HgSnSe [Cmme] / r²SCAN+rVV10 / a* − b*: 0.2